First-principles data

formula  symmetry  system  theory  remark  result
NbHfPt2Te8  C2/m  -  DFT-HSE06  doubtful: it includes the strain energy of another functional's geometry  ΔHf -0.6 eV per atom
Hf3Fe2Ga6  Pmmn, no. 59  -  DFT-r2SCAN  -  ΔHf -0.4 eV per atom
PdV2S5  C2/m, no. 12  -  DFT-r2SCAN  -  DOS at the Fermi level 0.19 per eV per atom
ScCo5Al4  P4/mmm, no. 123  -  DFT-r2SCAN  -  theoretical energy gap 0.0 eV
carbon(001) (diamond type)/nickel monoaluminide (110) interface  -  -  r2SCAN+rVV10 with HSE06 band edges  -  Schottky barrier to the conduction band 4.44 eV
M'-type LuTaO4(11-1)  -  terminated by O over O, O and TaO, from the bulk band edges  DFT-HSE06  -  VBM depth below vacuum 8.5 eV
Zn2SeTe  I-42d, no. 122  -  PET-OMat-S+D3(BJ) (machine-learned potential)  -  lowest optical phonon frequency at Γ (imaginary shown as negative) 54.53 cm⁻¹; isotropic average of the lattice thermal conductivity tensor at 300 K 10.02 W/m-K; κL (⊥ c, 300 K) 10.18 W/m-K; κph ∥ c at 300 K 9.678 W/m-K; orientation-averaged phonon thermal conductivity at 300 K for isotopically pure material 10.37 W/m-K
trigonal lanthanum oxide (0001) with a gallium arsenide (111)A overlayer, lattice match 2  -  -  r2SCAN+rVV10  -  separation work 1.24 J/m²; shortest interatomic distance across the interface 2.01 Å; interface dipole (ID) 1.40 eV
La6CoGa3  P21/c  -  DFT-r2SCAN  -  La 5d PDOS at EF (states/eV/La atom) 0.88; La 4f PDOS at EF (states/eV/La atom) 0.14; Co 3d PDOS at EF (states/eV/Co atom) 0.61; Ga 4s PDOS at EF (states/eV/Ga atom) 0.024; Ga 4p PDOS at EF (states/eV/Ga atom) 0.77
P63/mmc InSe(0001) on I-42d CuInSe2(101)  -  -  r2SCAN+rVV10 with HSE06 band edges  -  valence band offset (InSe relative to CuInSe2) -0.0312 eV; conduction band offset (InSe relative to CuInSe2) 0.349 eV
CaCo4Ge6  I-42m, no. 121  -  DFT-r2SCAN  -  absorption cross section per particle volume (C_abs/V) for a small sphere immersed in water, 400 to 700 nm 9.0 μm²/μm³; absorption cross section per particle volume (C_abs/V) for a small sphere immersed in water, 700 to 1350 nm 2.7 μm²/μm³
HgZn5S4Te2  R3, no. 146  [11-20], [0001] shear strain component = +3%  PET-OMAD-S (machine-learned potential)  -  lowest optical phonon frequency at Γ (imaginary shown as negative) 40.80 cm⁻¹